Computed values

Sc$_3$As$_2$ (Pnma)
functional: DFT (r2SCAN)
resistivity at 300 K (a): 220 μΩ cm
resistivity at 300 K (b): 44 μΩ cm
resistivity at 300 K (c): 150 μΩ cm

Ti$_4$GeC$_3$ MAX phase
functional: DFT (r2SCAN)
resistivity at 300 K (a): 19 μΩ cm
resistivity at 300 K (c): 24 μΩ cm

Sc3Sb2Te (P63/mmc)
functional: PBEsol + spin-orbit coupling
resistivity at 300 K (a): 19 μΩ cm
resistivity at 300 K (c): 120 μΩ cm

C40 TaSi$_2$ (P6$_2$22)
functional: PBEsol + spin-orbit coupling
resistivity at 300 K (a): 41 μΩ cm
resistivity at 300 K (c): 24 μΩ cm
experimental value: resistivity = 40.1 μΩ cm (CrSi2 type, single crystal, in the basal plane, 298 K), resistivity = 20.2 μΩ cm (single crystal, along c, 293 K)

MoP (P-6m2)
functional: DFT (r2SCAN)
resistivity at 300 K (a): 12 μΩ cm
resistivity at 300 K (c): 9.1 μΩ cm

Ni$_{12}$Ca$_2$As$_7$ (P$\bar{6}$)
functional: DFT-PBEsol
resistivity at 300 K (a): 160 μΩ cm
resistivity at 300 K (c): 45 μΩ cm

NiZr$_2$As$_2$ (P6$_3$/mmc)
functional: DFT (r2SCAN)
resistivity at 300 K (a): 40 μΩ cm
resistivity at 300 K (c): 44 μΩ cm